Calculated properties

We ran r2SCAN on Zr2TiNi2Pd2As4 in Pm, #6 and found that its nearest-neighbour bond length d(Ni–As) is 2.43 Å, its nearest-neighbour bond length d(Pd–As) is 2.45 Å, its nearest-neighbour bond length d(Ti–As) is 2.52 Å and its nearest-neighbour bond length d(Zr–As) is 2.70 Å.
When CrPSe4 in C2/m, #12 is calculated with r²SCAN+rVV10, the elastic stiffness C46 is 0.5 GPa.
We ran r²SCAN+rVV10 shifted to the HSE06 gap on CsNaLiBr3 in Cmcm and found that its optical absorption edge at 1 μm⁻¹ (direct transitions only) is 5.79 eV, its computed absorption onset energy minus bandgap is 0.03 eV, its optical absorption edge at 10 μm⁻¹ (direct transitions only) is 6.63 eV, its absorption coefficient at 589 nm from direct transitions is 0.00 per μm and its photovoltaic efficiency limit of a 0.5 μm film from direct optical transitions is 0.0 %.
We ran r²SCAN+rVV10 on Mg2Ga2Se3S2 in P-3m1, #164 and found that its average Mg vibrational frequency ωav is 228 cm-1, its average Ga vibrational frequency ωav is 179 cm-1, its average Se vibrational frequency ωav is 147 cm-1 and its average S vibrational frequency ωav is 249 cm-1.
We ran r²SCAN+rVV10 on In2TiTa2Se6 in C2/m, #12 and found that its volume-specific absorption cross-section σ_abs/V of a small sphere in H₂O (400–700 nm) is 16 μm²/μm³ and its volume-specific absorption cross-section σ_abs/V of a small sphere in H₂O (700–1350 nm) is 5.9 μm²/μm³.
When Sc3TeCl7 in P3m1 is calculated with HSE06, the computed smallest direct gap is 3.22 eV, the computed band gap with SOC is 3.01 eV and the computed minimum vertical band gap in the presence of SOC is 3.03 eV.
We ran r2SCAN on BaLa2Ru in R3m and found that its reflectivity for light of wavelength 450 nm is 51 %, its reflectivity for light of wavelength 550 nm is 52 %, its reflectivity for light of wavelength 633 nm is 50 % and its reflectivity for light of wavelength 650 nm is 50 %.
We ran r²SCAN + spin-orbit coupling on valence-band holes in Ba2SnSbP in P21/m, #11 (remark: The undoped crystal's own electrons and holes change the coefficient by 10 μV/K or more up to 10¹⁹ per cm³ at 300 K, up to 10²⁰ at 600 K and up to 10²⁰ at 900 K, and the second set's often at heavier doping and lower temperature too. Those values, of which some even have their sign reversed, hang on the gap, and on giving electrons and holes the same relaxation time. r2SCAN usually makes a gap too narrow. HSE06 gives these bands a gap of 0.23 eV) and found that its thermopower at 300 K for a doping level of 1e+18 cm⁻³ is -64 uV/K, its thermopower at 300 K for a doping level of 1e+19 cm⁻³ is 211 uV/K, its thermopower at 300 K for a doping level of 1e+20 cm⁻³ is 154 uV/K and its thermopower at 300 K for a doping level of 1e+21 cm⁻³ is 14 uV/K.